{"compound": "orthorhombic CsCu2VSe4", "space_group": "Ama2, No. 40", "method": "r²SCAN", "cell volume V (Z = 4) [Å³]": 862.4, "volume per atom [Å³]": 26.95}
{"compound": "orthorhombic RuWO5", "space_group": "Amm2, No. 38", "method": "vdW-DF", "cell volume V [Å³]": 190.0, "number of formula units Z": 2}
{"compound": "rhombohedral CoNi2Cu2", "space_group": "R3m, No. 160", "method": "EAM (force field)", "unit cell volume (hexagonal axes, Z = 3) [Å³]": 169.3}
{"compound": "Cs3Cu2I5", "space_group": "Pnma", "method": "BEEF-vdW", "volume of the unit cell (Z = 4) [Å³]": 1893}
{"compound": "cubic Pd3Ga7", "space_group": "Im-3m, No. 229", "method": "TM", "unit cell volume (Z = 4) [Å³]": 663.6, "volume per atom [Å³]": 16.59}
{"compound": "triclinic C32H28Cl4CuN6O2", "space_group": "P-1, No. 2", "method": "r²SCAN+rVV10", "cell volume V (73 atoms) [Å³]": 768.7}
{"compound": "rhombohedral ordered GaP0.6As0.4", "space_group": "R3m, No. 160", "method": "PBE", "volume of the conventional unit cell (hexagonal axes, 30 atoms) [Å³]": 658.7}
{"compound": "body-centered cubic niobium", "method": "PBE", "cell volume V [Å³]": 36.32, "number of atoms in the cell": 2}
{"compound": "alpha-quartz silica", "method": "non-SCC DFTB (tight binding)", "volume of the unit cell (9 atoms) [Å³]": 110.7}
{"compound": "tetragonal Zr8Co2CuNi", "space_group": "P422, No. 89", "method": "HSE03", "unit cell volume [Å³]": 220.7, "number of atoms in the cell": 12, "volume per atom [Å³]": 18.39}
{"compound": "tetragonal SrAg2Sn2", "space_group": "P4/nmm, No. 129", "method": "PBEsol", "unit cell volume [Å³]": 247.4, "number of formula units Z": 2}
{"compound": "tetragonal Zr3Co2Cu", "space_group": "P4/mmm, No. 123", "method": "PBEsol", "volume of the unit cell [Å³]": 95.22, "number of atoms in the cell": 6}